r²SCAN run on FeNiP (iron nickel phosphide) (P-62m, #189) (remark: the crystal is unstable) finished: exothermicity of reaction with solid S = 1.02 eV per S atom